Calculated properties

KMnAuS2 (space group Cmme) | DFT-HSE06 | computed band gap 2.4 eV
film of orthorhombic FeP2 (010) on trigonal SiO2 (01-11), lattice match 3 | r²SCAN+rVV10 | work of separation (WoS) 0.737 J m⁻² | closest atomic contact across the interface 1.61 Å | interface dipole barrier -0.244 eV
Ca2Ag2Zn15 (space group R-3m) | DFT-r2SCAN | average net Bader charge per Ca atom 1.37 e | average net Bader charge per Ag atom -0.35 e | average net Bader charge per Zn atom -0.14 e
ScZr2NbO (space group P4/mmm) | DFT-r2SCAN | CIELAB lightness L* 81 | CIELAB red-green coordinate a* -2 | b* 5 | chroma C* 6
BaCaCuO3 (space group C2/m), at 300 K | DFT-r2SCAN | frequency ω at which the normalized cumulative κL of 100 nm grains reaches 50% 79 cm^-1 | frequency ω at which the normalized cumulative κL of 100 nm grains reaches 90% 290 cm^-1
ScAl4N5 (space group I-4m2), -0.75% uniaxial strain along [100] | DFT-r2SCAN | cell volume per atom 11 Å^3/atom
Fe2Al9Si4O24 (space group C2/m) | r²SCAN+U | shear modulus 117 GPa | Young's modulus of elasticity 293 GPa | Poisson coefficient 0.25 | density 3.86 g/cm^3 | bulk modulus under hydrostatic loading 197 GPa | elastic anisotropy (universal index) 0.42
Rb2Hg(TeO3)2 (space group R-3m) | DFT-HSE06 | cell volume per atom 20 Å^3/atom